First-principles data

- Rh1 Ta1 V2 in P4<sub>2</sub>/mmc, #131: r2SCAN meta-GGA ρλ along the worst axis 15.9 ×10⁻¹⁶ Ω m²
- Ir1 Rh1 in C2/m, #12: r2SCAN meta-GGA ρλ along the worst axis 6.60 ×10⁻¹⁶ Ω m²